Simulation summary

Within r2SCAN, MoMn2B4 (space group Immm) is found to have a mean ε2 of the transitions between bands from 800 to 2500 nm of 33.3, a mean absorption of a small sphere in water from 700 to 1350 nm of 5.0 μm² per μm³ and a mean absorption of a small sphere in water from 400 to 700 nm of 13.4 μm² per μm³.

Within r2SCAN, Pd2Al13 (space group P-1) is found to have a mean ε2 of the transitions between bands from 800 to 2500 nm of 87.6, a mean absorption of a small sphere in water from 700 to 1350 nm of 1.65 μm² per μm³ and a mean absorption of a small sphere in water from 400 to 700 nm of 6.6 μm² per μm³.